Simulation summary

Q: What does DFT (r2SCAN) give for BaAg₅In₇ (Imm2)?
A: The width of the energy range where the principal components of Re ε differ in sign is 0.00 eV and the mean interband ε″ (800–2500 nm) is 67.

Q: What does DFT (r2SCAN) give for Au2ZrGa (I4/mmm)?
A: The width of the energy range where the principal components of Re ε differ in sign is 0.00 eV and the mean interband ε″ (800–2500 nm) is 35.

Task: estimate the DFT (r2SCAN) result for V₁₂Pt₃Si (Pmmm).
Answer: width of the energy range where the principal components of Re ε differ in sign 0.00 eV and mean interband ε″ (800–2500 nm) 66

Q: What does DFT (r2SCAN) give for LiYPt₂Ge₂ (P3̄m1)?
A: The width of the energy range where the principal components of Re ε differ in sign is 0.00 eV and the mean interband ε″ (800–2500 nm) is 21.

Task: estimate the DFT (r2SCAN) result for Mg5AgIn6 (Immm).
Answer: width of the energy range where the principal components of Re ε differ in sign 0.00 eV and mean interband ε″ (800–2500 nm) 27

Q: What does DFT (r2SCAN) give for NbNi4Ge2 (P42/mnm)?
A: The width of the energy range where the principal components of Re ε differ in sign is 0.00 eV and the mean interband ε″ (800–2500 nm) is 48.